Simulation summary

Rb2HfCl2I4 (C2/m) by r2SCAN+D3(BJ) -> volume of the conventional unit cell (Z = 2) 667.5 Å³
Ca1 Nb2 Rh3 (P4/mmm) by r2SCAN -> volume of the conventional unit cell 105.4 Å³, number of formula units Z 1
NaMg2CoH4 (I-42m) by PBE -> volume of the conventional unit cell 167.4 Å³, number of atoms in the cell 16, volume per atom 10.46 Å³
C3 Nb3 Y1 (P1) by PBEsol -> volume of the conventional unit cell 283.3 Å³, number of atoms in the cell 21, volume per atom 13.49 Å³
Ag2 Ge1 Ra1 S4 (I222) by r2SCAN -> volume of the conventional unit cell 398.4 Å³, number of formula units Z 2
Ge2SiC (R3m) by LDA -> volume of the conventional unit cell (hexagonal axes, 12 atoms) 181.5 Å³
Co3 H4 Mn2 O10 (Cm) by r2SCAN+rVV10 -> volume of the conventional unit cell (Z = 2) 287.3 Å³, volume per atom 7.560 Å³
FeNiAl2 (P4/mmm) by HSE06 -> volume of the conventional unit cell 46.03 Å³, number of atoms in the cell 4, volume per atom 11.51 Å³
Hf2 N1 O1 Zr6 (I4/mmm) by PBEsol -> volume of the conventional unit cell (Z = 2) 362.8 Å³
Ge1 Si1 Ta1 (I4mm) by r2SCAN -> volume of the conventional unit cell 91.78 Å³, number of atoms in the cell 6
SrHg2In2 (I4/mmm) by PBEsol -> volume of the conventional unit cell (Z = 2) 264.3 Å³
As4 Ge1 Te7 (P-3m1) by r2SCAN+rVV10 -> volume of the conventional unit cell 333.5 Å³, number of formula units Z 1, volume per atom 27.79 Å³
Co2 Fe1 Ga1 (Fm-3m) by PET-OMat-S (machine-learned potential) -> volume of the conventional unit cell 187.2 Å³, number of atoms in the cell 16
Cs1 Na2 P1 (Fm-3m) by r2SCAN -> volume of the conventional unit cell (Z = 4) 434.7 Å³
VW2Cr3 (P4/mmm) by r2SCAN -> volume of the conventional unit cell 79.98 Å³, number of formula units Z 1
Er1 F4 Na1 (I4_1/amd) by r2SCAN -> volume of the conventional unit cell (Z = 4) 303.4 Å³